First-principles data

According to DFT-PBE, CrTaC$_{2}$ in P4/mmm has a lowest optical phonon at the zone centre (negative if imaginary) of 164.4 cm⁻¹. According to PET-OMAD-S (machine-learned potential), indium(I) iodide (InI) in Cmcm has a lowest optical phonon at the zone centre (negative if imaginary) of 30.47 cm⁻¹.